Calculated properties

LaNiPO [P4/nmm]
functional: r2SCAN meta-GGA
shear modulus of elasticity: 49 GPa
elastic modulus: 128 GPa

LaYIr4 [R-3m]
functional: r2SCAN meta-GGA
shear modulus of elasticity: 79 GPa
elastic modulus: 209 GPa

KPt2Zn2 [P-3m1]
functional: r2SCAN meta-GGA
shear modulus of elasticity: 7 GPa
elastic modulus: 21 GPa

Hf3Ga2 [P4/mbm]
functional: r2SCAN meta-GGA
shear modulus of elasticity: 80 GPa
elastic modulus: 200 GPa

Al3BC [P63/mmc]
functional: r2SCAN meta-GGA
shear modulus of elasticity: 141 GPa
elastic modulus: 324 GPa

Li2TlBr2Cl [P-4m2]
functional: r2SCAN meta-GGA
shear modulus of elasticity: 9.4 GPa
elastic modulus: 25 GPa

K2S2O5 [P21/m]
functional: r2SCAN+rVV10
shear modulus of elasticity: 13 GPa
elastic modulus: 34 GPa

BaMg2V2O8 [R-3]
functional: r2SCAN+rVV10
shear modulus of elasticity: 51.1 GPa
elastic modulus: 126 GPa

CrNiGe [Pnma]
functional: r2SCAN meta-GGA
shear modulus of elasticity: 56 GPa
elastic modulus: 148 GPa

L12 MgAg3
functional: r2SCAN meta-GGA
shear modulus of elasticity: 24 GPa
elastic modulus: 67 GPa

CeReC2 [Pnma]
functional: r2SCAN meta-GGA
shear modulus of elasticity: 101 GPa
elastic modulus: 261 GPa

FeTiO3 [Cc]
functional: r2SCAN+U
shear modulus of elasticity: 72.8 GPa
elastic modulus: 192 GPa